Computed values

Crystal & Theory & Remark & Result \\
\hline
indium(110) (I4/mmm) on top of chromium antimonide (10$\bar{1}$1) (P6$_{3}$/mmc), coincidence cell 4 & r²SCAN+rVV10 & - & work of interfacial separation 1.61 J/m2; shortest interfacial contact distance 2.82 Å; junction contact potential 0.471 eV \\
I4/mmm ZrH2(101) on P6/mmm YSi2(10-10) & r²SCAN+rVV10 & - & work of interfacial separation 2.04 J/m2; shortest interfacial contact distance 2.32 Å; junction contact potential -0.729 eV \\
R3m InSe(0001) on P6322 BaAl2O4(0001) & r²SCAN+rVV10 & - & work of interfacial separation 0.33 J/m2; shortest interfacial contact distance 2.89 Å; interfacial dipole -0.42 eV \\
P-4m2 CdZnTe2(100) [zincblende (110)] on Cc Cu2GeSe3(010) & r²SCAN+rVV10 & - & work of interfacial separation 0.35 J/m2; shortest interfacial contact distance 2.41 Å; interfacial dipole -0.48 eV \\
zirconium triselenide (101) (P2$_{1}$/m) on top of cadmium germanium arsenide (100) (I$\bar{4}$2d) & r²SCAN+rVV10 & - & work of interfacial separation 0.40 J/m2; shortest interfacial contact distance 2.43 Å; interfacial dipole 0.16 eV \\
molybdenum disulfide (0001) (P6$_{3}$/mmc) on top of InGaO$_{3}$(0001) (P6$_{3}$/mmc) & r²SCAN+rVV10 & - & work of interfacial separation 0.297 J/m2; shortest interfacial contact distance 3.13 Å; interfacial dipole -0.248 eV \\
Pnma K2SO4(001) on I-42d CaGeN2(100) & r²SCAN+rVV10 & - & work of interfacial separation 0.82 J/m2; shortest interfacial contact distance 2.40 Å; interfacial dipole -2.60 eV \\
P4/mmm BaNb4O6(001) on I-42d CdSiAs2(101) & r²SCAN+rVV10 & this method failed a lab check: work of separation & work of interfacial separation 0.60 J/m2 \\